AlLa2SbTe6 (Cm) | r2SCAN+D3(BJ) | volume of the conventional unit cell: 720.8 Å³ | number of atoms in the cell: 20
Nb2SiTe4 (Pbam) | GGA-PBE | volume of the unit cell: 441.0 Å³ | number of formula units Z: 2
Rb2CrBr4 (I4/mmm) | PET-OMat-S (machine-learned potential) | volume of the conventional unit cell: 490.3 Å³ | number of formula units Z: 2
CdRbCl3 (Pnma) | r²SCAN | unit cell volume: 550.8 Å³ | number of formula units Z: 4
Ti3GeN2 (P63/mmc) | r²SCAN | unit cell volume (Z = 2): 139.2 Å³
SbTeI (P63mc) | r2SCAN+rVV10 | unit cell volume (6 atoms): 218.5 Å³
zincblende AlAs | GFN1-xTB (tight binding) | unit cell volume: 173.7 Å³ | number of atoms in the cell: 8
NbTaRb2O6 (P4/mmm) | LDA | cell volume (10 atoms): 127.2 Å³
LaSr2NaSe4 (P2/m) | GGA-PBEsol | volume of the conventional unit cell (8 atoms): 228.5 Å³ | volume per atom: 28.57 Å³
Hf4CuN2S (P-6m2) | PET-OMat-S (machine-learned potential) | cell volume V (8 atoms): 117.5 Å³
AlIn3N4 (P-43m) | r²SCAN | unit-cell volume: 113.2 Å³ | number of formula units Z: 1
Cr2Pt2SnSb (R3m) | PET-OMat-S (machine-learned potential) (remark: not the ground state) | volume of the unit cell (hexagonal axes, 18 atoms): 358.8 Å³ | volume per atom: 19.93 Å³
Ni2Te3 (R-3m) | r2SCAN+rVV10 | unit-cell volume (hexagonal axes): 642.6 Å³ | number of atoms in the cell: 30
GaAl3P2Sb2 (P-4m2) | SCAN+rVV10 | cell volume V: 194.1 Å³ | number of formula units Z: 1
C8H11ClN4S (P-1) | r2SCAN+rVV10 | unit cell volume: 496.5 Å³ | number of atoms in the cell: 50
PbAlMn (P4/nmm) | PET-OMat-S (machine-learned potential) | conventional cell volume (Z = 2): 117.2 Å³ | volume per atom: 19.53 Å³